Within DFT-r2SCAN, Be1 Cd4 S5 (I-4) (temp. 300 K) is found to have a median free path (heat carriers) of 190 nm, a median speed (heat carriers) of 2.5 km/s and a median lifetime (heat carriers) of 62 ps.
F1 Sb3 Sr5 (I4/mcm) (temp. 300 K) was studied in r2SCAN+rVV10, where its median free path (heat carriers) equals 8.7 nm, its median speed (heat carriers) equals 1.7 km/s and its median lifetime (heat carriers) equals 5.1 ps.